1. Co8Ga [I4/mmm]: DFT-r2SCAN electric field gradient (EFG) Vzz at gallium nuclei -0.28 ×10²¹ V/m², electric field gradient asymmetry η at the gallium nucleus 0.00, magnitude of CQ(Ga) 1.17 MHz, highest ν_NQR(Ga) 0.585 MHz
2. FePd12Al3 [P4/mmm]: DFT-r2SCAN electric field gradient (EFG) Vzz at iron nuclei 0.02 ×10²¹ V/m²
3. YPdAuSi2 [I-4m2]: DFT-r2SCAN electric field gradient (EFG) Vzz at silicon nuclei 0.59 ×10²¹ V/m²
4. YB2C2 [I4/mcm]: DFT-r2SCAN electric field gradient (EFG) Vzz at yttrium nuclei 0.98 ×10²¹ V/m², electric field gradient asymmetry η at the yttrium nucleus 0.00, electric field gradient (EFG) Vzz at boron nuclei 1.32 ×10²¹ V/m², electric field gradient asymmetry η at the boron nucleus 0.31, magnitude of CQ(B) 1.30 MHz, highest ν_NQR(B) 0.660 MHz
5. MnRuAs6 [C2/m]: DFT-r2SCAN electric field gradient (EFG) Vzz at manganese nuclei 1.30 ×10²¹ V/m², electric field gradient asymmetry η at the manganese nucleus 0.29, magnitude of CQ(Mn) 10.4 MHz, highest ν_NQR(Mn) 3.06 MHz, electric field gradient (EFG) Vzz at ruthenium nuclei 1.16 ×10²¹ V/m², electric field gradient asymmetry η at the ruthenium nucleus 0.41
6. KCrV2O7 [P2/c]: r2SCAN+U electric field gradient (EFG) Vzz at potassium nuclei -1.27 ×10²¹ V/m², electric field gradient asymmetry η at the potassium nucleus 0.80, magnitude of CQ(K) 1.85 MHz, highest ν_NQR(K) 1.02 MHz, electric field gradient (EFG) Vzz at chromium nuclei 2.54 ×10²¹ V/m², electric field gradient asymmetry η at the chromium nucleus 0.91
7. Fr2CuInCl6 [Fm-3m]: r2SCAN+rVV10 electric field gradient (EFG) Vzz at francium nuclei 0.00 ×10²¹ V/m², electric field gradient (EFG) Vzz at copper nuclei 0.00 ×10²¹ V/m², electric field gradient (EFG) Vzz at indium nuclei 0.00 ×10²¹ V/m², electric field gradient (EFG) Vzz at chlorine nuclei 15.4 ×10²¹ V/m², electric field gradient asymmetry η at the chlorine nucleus 0.00, magnitude of CQ(Cl) 30.5 MHz
8. LaYAl2 [Imm2]: DFT-r2SCAN electric field gradient (EFG) Vzz at lanthanum nuclei -10.0 ×10²¹ V/m², electric field gradient asymmetry η at the lanthanum nucleus 0.74, magnitude of CQ(La) 49.9 MHz, highest ν_NQR(La) 10.1 MHz, electric field gradient (EFG) Vzz at yttrium nuclei 6.37 ×10²¹ V/m², electric field gradient asymmetry η at the yttrium nucleus 0.67
9. Sr2Ni4SnSb3 [P-4m2]: DFT-r2SCAN electric field gradient (EFG) Vzz at strontium nuclei 1.53 ×10²¹ V/m², electric field gradient asymmetry η at the strontium nucleus 0.72, magnitude of CQ(Sr) 11.3 MHz, highest ν_NQR(Sr) 1.80 MHz, electric field gradient (EFG) Vzz at tin nuclei -18.2 ×10²¹ V/m², electric field gradient asymmetry η at the tin nucleus 0.00
10. K8Sb2Te [Immm]: r2SCAN+rVV10 electric field gradient (EFG) Vzz at antimony nuclei -5.55 ×10²¹ V/m², electric field gradient asymmetry η at the antimony nucleus 0.11, magnitude of CQ(Sb) 72.8 MHz, highest ν_NQR(Sb) 21.8 MHz, electric field gradient (EFG) Vzz at tellurium nuclei 8.97 ×10²¹ V/m², electric field gradient asymmetry η at the tellurium nucleus 0.28
11. Nb8Co2RhSb4 [I-42m]: DFT-r2SCAN electric field gradient (EFG) Vzz at niobium nuclei 5.95 ×10²¹ V/m², electric field gradient asymmetry η at the niobium nucleus 0.73, magnitude of CQ(Nb) 46.0 MHz, highest ν_NQR(Nb) 7.33 MHz, electric field gradient (EFG) Vzz at cobalt nuclei 0.76 ×10²¹ V/m², electric field gradient asymmetry η at the cobalt nucleus 0.47
12. CdBeSe2 [I-42d]: DFT-r2SCAN electric field gradient (EFG) Vzz at selenium nuclei 2.25 ×10²¹ V/m², electric field gradient asymmetry η at the selenium nucleus 0.74
13. C6H5FeO5S [C2/c]: r2SCAN+rVV10 electric field gradient (EFG) Vzz at iron nuclei -4.98 ×10²¹ V/m², electric field gradient asymmetry η at the iron nucleus 0.26, electric field gradient (EFG) Vzz at sulfur nuclei 15.0 ×10²¹ V/m², electric field gradient asymmetry η at the sulfur nucleus 0.59, magnitude of CQ(S) 25.2 MHz, highest ν_NQR(S) 13.3 MHz
14. C2H12ClNNa2O8P2 [P2_1/m]: r2SCAN+rVV10 electric field gradient (EFG) Vzz at phosphorus nuclei 3.72 ×10²¹ V/m², electric field gradient asymmetry η at the phosphorus nucleus 0.72, electric field gradient (EFG) Vzz at nitrogen nuclei 2.90 ×10²¹ V/m², electric field gradient asymmetry η at the nitrogen nucleus 0.00, magnitude of CQ(N) 1.43 MHz, highest ν_NQR(N) 1.08 MHz
15. Co3Ga [Pmmn]: DFT-r2SCAN electric field gradient (EFG) Vzz at gallium nuclei -0.30 ×10²¹ V/m², electric field gradient asymmetry η at the gallium nucleus 0.75, magnitude of CQ(Ga) 1.24 MHz, highest ν_NQR(Ga) 0.674 MHz
16. ScZrRuZn [P4mm]: DFT-r2SCAN electric field gradient (EFG) Vzz at zinc nuclei 1.51 ×10²¹ V/m², electric field gradient asymmetry η at the zinc nucleus 0.00, magnitude of CQ(Zn) 4.45 MHz, highest ν_NQR(Zn) 1.33 MHz
17. Tl2CuCdCl5 [Cmc2_1]: r2SCAN+rVV10 electric field gradient (EFG) Vzz at copper nuclei 7.66 ×10²¹ V/m², electric field gradient asymmetry η at the copper nucleus 0.16, magnitude of CQ(Cu) 40.8 MHz, highest ν_NQR(Cu) 20.5 MHz, electric field gradient (EFG) Vzz at cadmium nuclei 2.69 ×10²¹ V/m², electric field gradient asymmetry η at the cadmium nucleus 0.32
18. Ti4ZnSbN2 [P-6m2]: DFT-r2SCAN electric field gradient (EFG) Vzz at zinc nuclei -10.3 ×10²¹ V/m², electric field gradient asymmetry η at the zinc nucleus 0.00, magnitude of CQ(Zn) 30.4 MHz, highest ν_NQR(Zn) 9.13 MHz, electric field gradient (EFG) Vzz at antimony nuclei -21.3 ×10²¹ V/m², electric field gradient asymmetry η at the antimony nucleus 0.00
19. ZrPS [Immm]: DFT-r2SCAN electric field gradient (EFG) Vzz at sulfur nuclei 1.12 ×10²¹ V/m², electric field gradient asymmetry η at the sulfur nucleus 0.90, magnitude of CQ(S) 1.89 MHz, highest ν_NQR(S) 1.06 MHz
20. K2AgP4O12 [Cc]: DFT-r2SCAN electric field gradient (EFG) Vzz at silver nuclei -12.6 ×10²¹ V/m², electric field gradient asymmetry η at the silver nucleus 0.12
21. Ag2TiSiO5 [P4/nmm]: DFT-r2SCAN electric field gradient (EFG) Vzz at silver nuclei -7.82 ×10²¹ V/m², electric field gradient asymmetry η at the silver nucleus 0.79, electric field gradient (EFG) Vzz at titanium nuclei 1.71 ×10²¹ V/m², electric field gradient asymmetry η at the titanium nucleus 0.00, magnitude of CQ(Ti) 10.2 MHz, highest ν_NQR(Ti) 2.19 MHz
22. Zr11Co4In9 [Cmmm]: DFT-r2SCAN electric field gradient (EFG) Vzz at cobalt nuclei 4.45 ×10²¹ V/m², electric field gradient asymmetry η at the cobalt nucleus 0.18, magnitude of CQ(Co) 45.2 MHz, highest ν_NQR(Co) 9.66 MHz
23. BaZnTi2O6 [C2/c]: DFT-r2SCAN electric field gradient (EFG) Vzz at barium nuclei 17.3 ×10²¹ V/m², electric field gradient asymmetry η at the barium nucleus 0.03, magnitude of CQ(Ba) 98.9 MHz, highest ν_NQR(Ba) 49.5 MHz, electric field gradient (EFG) Vzz at zinc nuclei 4.02 ×10²¹ V/m², electric field gradient asymmetry η at the zinc nucleus 0.95
24. Cs2BeZrSe4 [Fddd]: r2SCAN+rVV10 electric field gradient (EFG) Vzz at cesium nuclei 5.98 ×10²¹ V/m², electric field gradient asymmetry η at the cesium nucleus 0.75, magnitude of CQ(Cs) 0.496 MHz, highest ν_NQR(Cs) 0.100 MHz, electric field gradient (EFG) Vzz at beryllium nuclei -0.076 ×10²¹ V/m², electric field gradient asymmetry η at the beryllium nucleus 0.03